Simulation summary

| formula | space group | case | method | remark | result |
|---|---|---|---|---|---|
| Sc₄PdAg₂Ga | R3̄m | - | r²SCAN | - | CIELAB lightness L* 70; a* value 2; b* value 2; C*ab 3 |
| MgHg(SeO₄)₂ | C2/m | - | r²SCAN | - | conduction-band effective mass 0.49 m_e |
| YbFe₂F₆ | P4₂/mnm | - | r2SCAN+U | - | cell volume per atom 13.7 A^3/atom |
| BaInCrF₆ | P3m1 | - | r2SCAN+U | - | vibrational contribution to the free energy at 50 K 42 meV per atom; vibrational contribution to the free energy at 100 K 38 meV per atom; vibrational contribution to the free energy at 200 K 20 meV per atom; vibrational contribution to the free energy at 298 K -7 meV per atom; vibrational contribution to the free energy at 600 K -132 meV per atom; vibrational contribution to the free energy at 1000 K -355 meV per atom |
| Cu₂TeCl | P4mm | - | r²SCAN | - | Wad on α-Al2O3(0001) (r2SCAN) 0.22 J m⁻² |
| HoHO (holmium hydride oxide) | F4̄3m | - | r²SCAN | signs depend on the cell's orientation | SHG coefficient d14 4.31 pm/V |
| Zr₃Rh₉Sn₃Si₂ | P6̄2m | - | r²SCAN | - | real part of the dielectric constant at a wavelength of 633 nm 4.3; ε2 at 633 nm 19 |
| La4AuC | C2/c | - | r²SCAN | - | Im ε_inter at ħω = 0.5 eV 72; Im ε_inter at ħω = 0.75 eV 52; Im ε_inter at ħω = 1 eV 36; Im ε_inter at ħω = 1.25 eV 27; Im ε_inter at ħω = 1.5 eV 20; Im ε_inter at ħω = 2 eV 15 |
| HfAgIn₂ | P4/mmm | - | r²SCAN | - | EFG tensor eigenvalue Vzz for Hf 0.60 ×10²¹ V/m²; asymmetry parameter η of the Hf EFG tensor 0.00; Hf quadrupolar coupling constant CQ (absolute value) 48.9 MHz; highest NQR transition frequency for Hf 10.5 MHz; EFG tensor eigenvalue Vzz for Ag 5.80 ×10²¹ V/m²; asymmetry parameter η of the Ag EFG tensor 0.00 |
| Cu₂GeCl₆ | R3̄ | in the unit cell of Cu₂SnCl₆ | r2SCAN+D3(BJ) | - | min. optical phonon freq. at Γ (imag. as negative) 53.73 cm⁻¹ |
| Ti₄TaB₆ | Cmmm | - | r²SCAN | - | EFG tensor eigenvalue Vzz for Ta 11.3 ×10²¹ V/m²; asymmetry parameter η of the Ta EFG tensor 0.21; Ta quadrupolar coupling constant CQ (absolute value) 865 MHz; highest NQR transition frequency for Ta 185 MHz |
| Fm-3m CoSi2(111) on Fm-3m Au(111), fit 2 | - | - | r2SCAN+rVV10 | - | interfacial work of separation 2.55 J m⁻²; shortest interfacial contact distance 2.37 Å; contact potential -0.0953 eV |
| CePt₃Be₂ | P6/mmm | - | r²SCAN | - | formation enthalpy -1.00 eV atom⁻¹ |
| Ba₂BePuS₅ | Cmc2₁ | - | r2SCAN+rVV10 | - | net spin moment 0.44 Bohr magnetons per atom |
| Ba₂GeIr₃O₁₂ | R3̄m | - | r²SCAN | - | formation enthalpy -1.50 eV atom⁻¹ |
| KNdPdO₃ | C2/m | - | HSE06 | 4f levels left out | calculated direct band gap 2.62 eV |
| PtAuAgIn | P4₂/mmc | - | optB88-vdW | - | cell volume per atom 18.3 A^3/atom |
| lead bromapatite (Pb₅(PO₄)₃Br) | - | - | r2SCAN shifted to the HSE06 gap+SOC | - | static index of refraction (electronic only) 2.07; ion-clamped dielectric constant 4.28; real part of the complex refractive index at 589 nm 2.13; birefringence in the long-wavelength limit 0.009; birefringence (λ = 589 nm) 0.011; reciprocal dispersive power 24 |
| 1T-cobalt diselenide | - | double counting: fixed, kelvin: 600 | PBEsol+DMFT at 600 K with a fixed double counting | - | relative DMFT spectral weight of the magnetic ions at the poorer gap edge (taken as 0 for no gap or a gap set by a wide band) 0.00 % |
| HgAl₂Te₃S | P1 | - | r2SCAN+rVV10 shifted to the HSE06 gap | - | calculated E_onset − Eg 0.10 eV; direct optical absorption onset E_onset at 10 μm⁻¹ 2.73 eV; direct absorption coefficient at 589 nm 0.86 per μm; η_max of an ideal 0.5 μm thick solar cell (direct transitions only) 19.1 % |
| Ta4WMo | P4/mmm | - | r²SCAN | - | Ta 5d PDOS per atom integrated over occupied states 4.0; centre of gravity of the occupied Ta 5d states with respect to the Fermi energy -1.93 eV; W 5d PDOS per atom integrated over occupied states 5.0; centre of gravity of the occupied W 5d states with respect to the Fermi energy -2.04 eV; Mo 4d PDOS per atom integrated over occupied states 5.4; centre of gravity of the occupied Mo 4d states with respect to the Fermi energy -1.94 eV |
| PbICl (lead chloride iodide) | Pnma | - | r2SCAN+rVV10 | - | √⟨u²⟩ per Cartesian component for Pb at 0 K 0.048 Å; √⟨u²⟩ per Cartesian component for I at 0 K 0.045 Å; √⟨u²⟩ per Cartesian component for Cl at 0 K 0.059 Å |
| CsInBr3 | R-3 | - | r²SCAN | without LO-TO splitting | highest optical phonon frequency at Γ 158 cm⁻¹ |
| Rb₂MgClBr₃ (100) surface | Immm | 5.0 Å slab | HSE12+SOC | - | valence band maximum below the vacuum level 6.79 eV |